First-principles data

C₁₅H₁₅N₅O₂ (P-1, No. 2) was studied in DFT-HSE06, where its calculated electronic band gap equals 2.07 eV.